At the r2SCAN level, Zr4CoNi3 in Pmm2 shows a nearest neighbours (Ni–Ni) of 2.61 Å, a nearest neighbours (Zr–Co) of 2.65 Å and a nearest neighbours (Zr–Ni) of 2.65 Å.

According to r2SCAN, CaAgSn3 in Cm has a nearest neighbours (Ag–Sn) of 2.69 Å, a nearest neighbours (Sn–Sn) of 2.94 Å and a nearest neighbours (Ca–Ag) of 3.34 Å.

At the r2SCAN level, B2Rh2Zn in I4/mmm shows a nearest neighbours (B–B) of 2.07 Å, a nearest neighbours (Rh–B) of 2.13 Å and a nearest neighbours (Rh–Zn) of 2.62 Å.

According to r2SCAN, F3HMgRb2 in Immm has a nearest neighbours (Mg–F) of 2.00 Å, a nearest neighbours (Mg–H) of 2.02 Å and a nearest neighbours (Rb–F) of 2.85 Å.

According to r2SCAN, Ca2CmTaO6 in Pc has a nearest neighbours (Ta–O) of 1.97 Å, a nearest neighbours (Ca–O) of 2.26 Å and a nearest neighbours (Cm–O) of 2.30 Å.

According to r2SCAN+rVV10, Cs2SeI2Br4 in I4/mmm has a nearest neighbours (Se–Br) of 2.59 Å, a nearest neighbours (I–I) of 2.92 Å and a nearest neighbours (Cs–Br) of 3.79 Å.

At the r2SCAN level, Mg2Ir in I4/mcm shows a nearest neighbours (Mg–Ir) of 2.68 Å.

According to r2SCAN+rVV10, C10H18P2Pb in C2/c has a nearest neighbours (C–H) of 1.09 Å, a nearest neighbours (C–C) of 1.51 Å, a nearest neighbours (C–P) of 1.80 Å and a nearest neighbours (Pb–C) of 2.55 Å.